Simulation summary

r2SCAN+U run on Cu3Cr2O8 (space group P-1) finished: field gradient Vzz (Cr) = 5.34 ×10²¹ V/m², field gradient's asymmetry (Cr) = 0.95, quadrupole coupling size (Cr) = 19.4 MHz, highest NQR line (Cr) = 11.0 MHz
r²SCAN run on IrCaF6 (space group R-3, rhombohedral) finished: field gradient Vzz (Ca) = -0.68 ×10²¹ V/m², field gradient's asymmetry (Ca) = 0.00, quadrupole coupling size (Ca) = 0.675 MHz, highest NQR line (Ca) = 0.145 MHz, field gradient Vzz (F) = 16.8 ×10²¹ V/m², field gradient's asymmetry (F) = 0.19
r²SCAN run on Al8Mg3Sr (space group P3m1, trigonal) finished: field gradient Vzz (Sr) = -0.50 ×10²¹ V/m², field gradient's asymmetry (Sr) = 0.00, quadrupole coupling size (Sr) = 3.68 MHz, highest NQR line (Sr) = 0.614 MHz
r²SCAN run on Pt6ZnIn (space group P4/mmm) finished: field gradient Vzz (Zn) = -0.20 ×10²¹ V/m², field gradient's asymmetry (Zn) = 0.00, quadrupole coupling size (Zn) = 0.586 MHz, highest NQR line (Zn) = 0.176 MHz, field gradient Vzz (In) = 1.00 ×10²¹ V/m², field gradient's asymmetry (In) = 0.00
r²SCAN run on Cr2ScBi3O12 (space group C2/c, monoclinic) finished: field gradient Vzz (Sc) = -4.38 ×10²¹ V/m², field gradient's asymmetry (Sc) = 0.18, quadrupole coupling size (Sc) = 23.3 MHz, highest NQR line (Sc) = 4.98 MHz, field gradient Vzz (Cr) = 1.84 ×10²¹ V/m², field gradient's asymmetry (Cr) = 0.87
r²SCAN run on RhNiFe4 (space group C2/m, monoclinic) finished: field gradient Vzz (Ni) = 3.49 ×10²¹ V/m², field gradient's asymmetry (Ni) = 0.13, quadrupole coupling size (Ni) = 13.7 MHz, highest NQR line (Ni) = 6.85 MHz, field gradient Vzz (Rh) = 1.22 ×10²¹ V/m², field gradient's asymmetry (Rh) = 0.61
r²SCAN run on ZnNi9As2 (space group I4/mmm, tetragonal) finished: field gradient Vzz (Zn) = -0.59 ×10²¹ V/m², field gradient's asymmetry (Zn) = 0.00, quadrupole coupling size (Zn) = 1.75 MHz, highest NQR line (Zn) = 0.525 MHz, field gradient Vzz (As) = 0.46 ×10²¹ V/m², field gradient's asymmetry (As) = 0.00
r²SCAN run on Al3Rh2NiZrHf2 (space group Amm2, orthorhombic) finished: field gradient Vzz (Hf) = 12.7 ×10²¹ V/m², field gradient's asymmetry (Hf) = 0.25, quadrupole coupling size (Hf) = 1034 MHz, highest NQR line (Hf) = 220 MHz, field gradient Vzz (Zr) = 4.87 ×10²¹ V/m², field gradient's asymmetry (Zr) = 0.44
r²SCAN run on Ga4RhNi2Ca (space group R-3m, rhombohedral) finished: field gradient Vzz (Ca) = 0.42 ×10²¹ V/m², field gradient's asymmetry (Ca) = 0.00, quadrupole coupling size (Ca) = 0.413 MHz, highest NQR line (Ca) = 0.089 MHz, field gradient Vzz (Ni) = -0.74 ×10²¹ V/m², field gradient's asymmetry (Ni) = 0.00
r2SCAN+rVV10 run on C12H12Cl2GaN (space group P21, monoclinic) finished: field gradient Vzz (N) = -6.74 ×10²¹ V/m², field gradient's asymmetry (N) = 0.05, quadrupole coupling size (N) = 3.33 MHz, highest NQR line (N) = 2.54 MHz, field gradient Vzz (Ga) = -13.5 ×10²¹ V/m², field gradient's asymmetry (Ga) = 0.37
r²SCAN run on AlMnCu2Se4 (space group I-42m, tetragonal) finished: field gradient Vzz (Cu) = 0.30 ×10²¹ V/m², field gradient's asymmetry (Cu) = 0.00, quadrupole coupling size (Cu) = 1.57 MHz, highest NQR line (Cu) = 0.786 MHz, field gradient Vzz (Mn) = 1.24 ×10²¹ V/m², field gradient's asymmetry (Mn) = 0.00
r²SCAN run on NiGeAs4 (space group P21/c, monoclinic) finished: field gradient Vzz (Ni) = -1.27 ×10²¹ V/m², field gradient's asymmetry (Ni) = 0.48, quadrupole coupling size (Ni) = 4.98 MHz, highest NQR line (Ni) = 2.58 MHz, field gradient Vzz (Ge) = -1.23 ×10²¹ V/m², field gradient's asymmetry (Ge) = 0.70
r2SCAN+rVV10 run on C12H14Cl2N2Zn (space group C2/c, monoclinic) finished: field gradient Vzz (N) = -5.10 ×10²¹ V/m², field gradient's asymmetry (N) = 0.51, quadrupole coupling size (N) = 2.52 MHz, highest NQR line (N) = 2.21 MHz, field gradient Vzz (Zn) = -2.07 ×10²¹ V/m², field gradient's asymmetry (Zn) = 0.68
r²SCAN run on Zn2PdY8 (space group C2/m, monoclinic) finished: field gradient Vzz (Pd) = 1.63 ×10²¹ V/m², field gradient's asymmetry (Pd) = 0.64, quadrupole coupling size (Pd) = 26.1 MHz, highest NQR line (Pd) = 7.33 MHz, field gradient Vzz (Zn) = -4.13 ×10²¹ V/m², field gradient's asymmetry (Zn) = 0.36
r²SCAN run on Sc6P5Se (space group C2/m, monoclinic) finished: field gradient Vzz (Se) = -0.19 ×10²¹ V/m², field gradient's asymmetry (Se) = 0.59
r²SCAN run on Y2Rh5ZnGe2 (space group P4/mbm) finished: field gradient Vzz (Y) = -5.62 ×10²¹ V/m², field gradient's asymmetry (Y) = 0.56, field gradient Vzz (Zn) = 0.23 ×10²¹ V/m², field gradient's asymmetry (Zn) = 0.00, quadrupole coupling size (Zn) = 0.692 MHz, highest NQR line (Zn) = 0.208 MHz